At the r²SCAN+rVV10 level, Na₂BeGeTe₄ (I-4) shows a volume of 30.4 Å³ per atom.
At the r²SCAN+U level, AlW₃O₈ (P-1) shows a largest spin moment within a sphere of 0.77 μB.
According to r2SCAN, Hf₃PdAl₃Si₂ (P-62m) has a unscreened plasma energy of free electrons of 3.14 eV, a least unscreened plasma energy over polarisations of 2.71 eV, a lowest plasmon of 18.10 eV, a sunlight absorbed by an opaque piece of 44 %, a daylight through a 10 nm film of 23 % and a width of hyperbolic range of 0.00 eV.
At the self-consistent phonons (a learned potential corrected by r²SCAN+rVV10, on DFT's structure as the potential relaxed it when warm) level, Na₂CdSnS₄ (I-4) (temperature: 300) shows an anharmonicity σ, without zero-point motion, at 300 K by SCPH in a potential corrected to r2SCAN of 0.32.
At the r²SCAN+rVV10 level, BaIn2P2 (P63/mmc) shows a rms displacement along one axis at 0 K (Ba) of 0.039 Å, a rms displacement along one axis at 0 K (In) of 0.040 Å and a rms displacement along one axis at 0 K (P) of 0.051 Å.
At the r²SCAN+SOC level, Bi₂In₄S₉ (P-3c1) shows a valence spin splitting of 0.00 meV, a valence spin splitting coefficient α of 0.00 eV Å, a conduction spin splitting of 0.00 meV and a conduction spin splitting coefficient α of 0.00 eV Å.
At the HSE06 level, AgCuAl₂ (Cm) shows a theoretical band gap of 0.00 eV.
According to r2SCAN, Ag₂In (Cmcm) has a mean Bader charge (Ag) of -0.17 e and a mean Bader charge (In) of 0.33 e.
According to r2SCAN, Pd6InSb (P4/mmm) has a unscreened plasma energy of free electrons of 2.55 eV, a least unscreened plasma energy over polarisations of 2.46 eV, a plasmonic quality −ε1/ε2 at 633 nm of 0.28, a sunlight absorbed by an opaque piece of 35 %, a daylight through a 10 nm film of 16 % and a width of hyperbolic range of 0.00 eV.
According to r2SCAN, YPtSn₃ (Cmmm) has a mean Bader charge (Y) of 1.71 e, a mean Bader charge (Pt) of -1.56 e and a mean Bader charge (Sn) of -0.05 e.
According to PBEsol+D3, RbKAgAs (P2₁/m) has a formation energy of -0.33 eV per atom.
According to SevenNet-l3i5 (machine-learned potential), ordered CdS₀.₂Se₀.₂Te₀.₆ (R3m) (29% unlike-species pairs, R3m ordering) has an energy relative to the R3m order with 14% unlike pairs of 1.834 meV/atom.
At the r2SCAN level, BaGeB₂S₆ (P1) (remark: signs depend on the cell's orientation) shows a piezoelectric stress coefficient (e21) of -0.07 C/m², a piezoelectric stress coefficient (e22) of 0.19 C/m², a piezoelectric stress coefficient (e23) of 0.04 C/m², a piezoelectric stress coefficient (e24) of -0.07 C/m², a piezoelectric stress coefficient (e25) of -0.03 C/m² and a piezoelectric stress coefficient (e26) of 0.29 C/m².
According to r2SCAN, BaPtInSn2 (Imm2) has a reflectance (450 nm) of 54 %, a reflectance (550 nm) of 51 %, a reflectance (633 nm) of 55 % and a reflectance (650 nm) of 55 %.
According to HSE06, C2H3N5O2 (P21/c) has a theoretical least direct gap of 4.85 eV and a theoretical band gap with spin-orbit coupling of 4.82 eV.
According to r2SCAN, Cu₂TaAl (Cm) has a volume of 13.7 Å³ per atom.
At the HSE06 level, HgZn4SSe4 (I-4m2) shows a formation energy of -0.76 eV per atom.
At the r2SCAN level, BaAuAl₂Ge (I4mm) shows a formation energy of -0.61 eV per atom.
According to r²SCAN+U, Cu3Mn4O12 (Im-3) has a bulk modulus of 216 GPa.
According to r2SCAN, Ti₁₀PtSb₅ (I422) has an electrons per atom (filled shells, Sb 5p) of 3.8 and a band centre from the Fermi level (filled shells, Sb 5p) of -3.93 eV.
At the rVV10 level, Hf₄NiAl (I422) shows a formation energy of -0.26 eV per atom.
At the PBEsol level, Ba₂Mg₄PbSn₃ (P-4m2) shows a formation energy of -0.51 eV per atom.
According to r²SCAN+rVV10, Rb₂MgPaSe₄ (P2/m) has a field gradient Vzz (Mg) of 0.39 ×10²¹ V/m², a field gradient's asymmetry (Mg) of 0.93, a quadrupole coupling size (Mg) of 1.86 MHz and a highest NQR line (Mg) of 0.499 MHz.
At the r2SCAN level, Ce₂Zn₆Ge₃ (P-62m) shows a nearest neighbours (Zn–Zn) of 2.49 Å, a nearest neighbours (Zn–Ge) of 2.52 Å and a nearest neighbours (Ce–Ge) of 3.14 Å.
According to r2SCAN, V₆Zn₂C (P-62m) has an interband ε2 (0.5 eV) of 51, an interband ε2 (0.75 eV) of 46, an interband ε2 (1 eV) of 43, an interband ε2 (1.25 eV) of 42, an interband ε2 (1.5 eV) of 37 and an interband ε2 (2 eV) of 27.
According to r²SCAN+DMFT at 600 K with a fixed double counting, paramagnetic, B2 TiCo (double counting: fixed, kelvin: 600) has a paramagnet's gap by DMFT of 0.0 eV. Measurements on TiCo (Pm-3m) find a band gap of 0 eV (a metal, no gap).
At the r2SCAN level, CaGaIrO₆ (P-31c) shows a states at Fermi level with spin-orbit coupling of 0.34 per eV per atom.
According to r2SCAN, Zr2Cr2Ge2C (C2/m) has a quadrupole coupling size (Cr) of 15.7 MHz, a highest NQR line (Cr) of 8.75 MHz, a field gradient Vzz (Ge) of 9.23 ×10²¹ V/m², a field gradient's asymmetry (Ge) of 0.36, a quadrupole coupling size (Ge) of 43.7 MHz and a highest NQR line (Ge) of 7.21 MHz.
According to r2SCAN, Ba₂Cu₃GaSn₄ (P-4m2) has a mean Bader basin volume (Ba) of 26.5 Å³, a mean Bader basin volume (Cu) of 18.7 Å³, a mean Bader basin volume (Ga) of 20.9 Å³ and a mean Bader basin volume (Sn) of 27.8 Å³.
According to r2SCAN, Y₃O₂F₅ (Pnma) (at a temperature of 300 K) has a lattice thermal conductivity (a) of 3.8 W/(m K), a lattice thermal conductivity (b) of 2.0 W/(m K) and a lattice thermal conductivity (c) of 3.0 W/(m K).
At the r2SCAN level, Ti₂RhPt (C2/m) shows a plasma frequency of 4.79 eV, a rms Fermi velocity of 4.22 ×10⁵ m/s, a resistivity times mean free path of 9.72 ×10⁻¹⁶ Ω m², a lowest plasma frequency of 4.48 eV, a highest plasma frequency of 5.29 eV and a resistivity times mean free path along best axis of 8.88 ×10⁻¹⁶ Ω m².
According to r2SCAN, LiBeAs (P4/nmm) has a highest polar longitudinal frequency of 570 cm-1.